Calculated properties

Compound & Symmetry & System & Theory & DMFT bandgap Eg in the PM phase [eV] & DFT+DMFT mass enhancement factor & Sommerfeld coefficient γ per formula unit from DMFT [mJ/(mol K²)] & Largest long-lived local moment along one axis in paramagnetic DMFT [Bohr magnetons] & Largest DMFT instantaneous local moment m_inst along the spin quantisation axis [Bohr magnetons] \\
\hline
AlFe5Si4 & P2_12_12_1 & double counting: fixed, bands: r2scan, kelvin: 600 & r2SCAN+DMFT at 600 K with a fixed double counting, paramagnetic & 0.0 & 1.41 & 27.3 & 0.28 & 1.62 \\